First-principles data

When Lu2IrO6 (space group P4_2/mnm, #136) is calculated with r2SCAN, harmonic, the upper bound over lower bound of the lowest forbidden phonon frequency range (DFT-r2SCAN, 1 if there is none) is 1.12, the r2SCAN-calculated energy of zero-point motion is 63.1 meV per atom and the lattice vibrational entropy (r2SCAN, T = 298 K) is 194.4 J/(mol K). When Nb2W3 (space group R-3m) is calculated with PBEsol+DMFT, the linear specific heat coefficient γ is 5.885 mJ/(mol K²). We ran r²SCAN on Eu2PdH4 (space group Pnma) and found that its C_v(50 K) is 45.5 J/(mol K), its C_v(100 K) is 68.6 J/(mol K), its C_v(200 K) is 98.0 J/(mol K), its C_v(298 K) is 117.6 J/(mol K), its C_v(600 K) is 148.4 J/(mol K) and its C_v(1000 K) is 163.1 J/(mol K). When FeIr (space group I4_1/amd, #141) is calculated with r²SCAN, the E_above_hull is 104 meV per atom, the cohesive energy of the solid is 5.99 eV/atom, the total density of states (TDOS) at E_F is 0.69 per eV per atom, the Sommerfeld constant without mass enhancement is 3.24 mJ/(mol K²), the mass density is 15.57 g/cc and the energy of formation including the spin-orbit interaction is -0.098 eV/atom. When Y2PdAs2 (space group P6_3mc, #186) is calculated with r²SCAN, the E_above_hull is 23 meV per atom, the cohesive energy of the solid is 5.10 eV/atom, the total density of states (TDOS) at E_F is 0.14 per eV per atom, the Sommerfeld constant without mass enhancement is 1.60 mJ/(mol K²) and the mass density is 6.55 g/cc. When Sc3RhB7 (space group Cmcm, #63) is calculated with r²SCAN, the E_above_hull is 54 meV per atom, the cohesive energy of the solid is 6.32 eV/atom, the total density of states (TDOS) at E_F is 0.27 per eV per atom, the Sommerfeld constant without mass enhancement is 6.9 mJ/(mol K²) and the mass density is 4.66 g/cc. When La7GeP5 (space group Cmcm) is calculated with r2SCAN+rVV10, the E_above_hull is 0.0 meV per atom, the cohesive energy of the solid is 5.54 eV/atom, the total density of states (TDOS) at E_F is 0.24 per eV per atom, the Sommerfeld constant without mass enhancement is 7.5 mJ/(mol K²) and the mass density is 5.29 g/cc. When Lu2Mn12P7 (space group P-6, #174) is calculated with r²SCAN, the E_above_hull is 3 meV per atom, the cohesive energy of the solid is 4.14 eV/atom, the total density of states (TDOS) at E_F is 0.55 per eV per atom, the Sommerfeld constant without mass enhancement is 27.5 mJ/(mol K²) and the mass density is 7.05 g/cc. We ran r²SCAN on Cu6Sn5 with Al on 2 of 10 Sn sites and found that its volume change on formation from the elements is -4.57 %, its energy of formation ΔE_f is -0.0567 eV/atom and its energy relative to competing phases is 0.047 eV/atom. When NbW2C2N (space group Amm2, #38) is calculated with PBEsol+DMFT, the linear specific heat coefficient γ is 1.944 mJ/(mol K²). When La3Au4Zn2 (space group Amm2, #38) is calculated with r²SCAN, the E_above_hull is 36 meV per atom, the cohesive energy of the solid is 3.92 eV/atom, the total density of states (TDOS) at E_F is 0.64 per eV per atom, the Sommerfeld constant without mass enhancement is 13.59 mJ/(mol K²), the mass density is 10.54 g/cc and the energy of formation including the spin-orbit interaction is -0.782 eV/atom. We ran PBEsol+DMFT on TiMoTe4 (space group P-6m2, #187) and found that its linear specific heat coefficient γ is 5.700 mJ/(mol K²).